* KTbGeS₄ (space group P2₁): r2SCAN+rVV10 Pugh's ratio B/G 1.67, P-wave velocity V_P 3.73 km s⁻¹, transverse elastic wave velocity v_t 2.15 km s⁻¹, Debye sound velocity v_D 2.39 km s⁻¹, Debye temperature 244 K, minimum lattice contribution to the thermal conductivity 0.53 W/(m·K)